r²SCAN predicts that BaCu2O2 (I41/amd) has a Frohlich parameter (hole) of 3.6 and a dimensionless Fröhlich coupling strength for conduction electrons of 1.7.
r²SCAN predicts that magnesium cadmium telluride (MgCdTe<sub>2</sub>) (R3m) has a Frohlich parameter (hole) of 0.91 and a dimensionless Fröhlich coupling strength for conduction electrons of 0.43.
r²SCAN predicts that B-Ta2O5 (C2/c) has a Frohlich parameter (hole) of 4.2 and a dimensionless Fröhlich coupling strength for conduction electrons of 3.4.
r²SCAN predicts that Li2O (Fm-3m) has a Frohlich parameter (hole) of 4.2 and a dimensionless Fröhlich coupling strength for conduction electrons of 1.9.